Simulation summary

HfPdAl2 (P4/mmm) was studied in r2SCAN meta-GGA, where its imaginary part of the interband dielectric function at 0.5 eV equals 35, its imaginary part of the interband dielectric function at 0.75 eV equals 32, its imaginary part of the interband dielectric function at 1 eV equals 31, its imaginary part of the interband dielectric function at 1.25 eV equals 30, its imaginary part of the interband dielectric function at 1.5 eV equals 26 and its imaginary part of the interband dielectric function at 2 eV equals 17.
Within r2SCAN meta-GGA, NbWMo2 (F-43m) is found to have an imaginary part of the interband dielectric function at 3 eV of 21 and an imaginary part of the interband dielectric function at 5 eV of 24.
tetragonal Co1 Mn2 V1 (P4/mmm) was studied in r2SCAN meta-GGA, where its imaginary part of the interband dielectric function at 0.5 eV equals 46, its imaginary part of the interband dielectric function at 0.75 eV equals 42, its imaginary part of the interband dielectric function at 1 eV equals 28, its imaginary part of the interband dielectric function at 1.25 eV equals 16, its imaginary part of the interband dielectric function at 1.5 eV equals 18 and its imaginary part of the interband dielectric function at 2 eV equals 20.
orthorhombic Ag3 Zn2 (Fdd2) was studied in r2SCAN meta-GGA, where its imaginary part of the interband dielectric function at 3 eV equals 7.5 and its imaginary part of the interband dielectric function at 5 eV equals 2.9.
Within r2SCAN meta-GGA, cubic Cu6 In1 Y12 (Im-3) is found to have an imaginary part of the interband dielectric function at 0.5 eV of 65, an imaginary part of the interband dielectric function at 0.75 eV of 49, an imaginary part of the interband dielectric function at 1 eV of 40, an imaginary part of the interband dielectric function at 1.25 eV of 35, an imaginary part of the interband dielectric function at 1.5 eV of 22 and an imaginary part of the interband dielectric function at 2 eV of 16.
Within r2SCAN+rVV10, monoclinic La4 P1 Sn1 Te2 (P2/m) is found to have an imaginary part of the interband dielectric function at 0.5 eV of 1.9, an imaginary part of the interband dielectric function at 0.75 eV of 2.1, an imaginary part of the interband dielectric function at 1 eV of 4.7, an imaginary part of the interband dielectric function at 1.25 eV of 8.0, an imaginary part of the interband dielectric function at 1.5 eV of 8.3 and an imaginary part of the interband dielectric function at 2 eV of 6.1.
Within r2SCAN meta-GGA, monoclinic Ag5 F2 Se2 (C2/m) is found to have an imaginary part of the interband dielectric function at 0.5 eV of 19, an imaginary part of the interband dielectric function at 0.75 eV of 8.4, an imaginary part of the interband dielectric function at 1 eV of 4.6, an imaginary part of the interband dielectric function at 1.25 eV of 2.1, an imaginary part of the interband dielectric function at 1.5 eV of 2.5 and an imaginary part of the interband dielectric function at 2 eV of 2.7.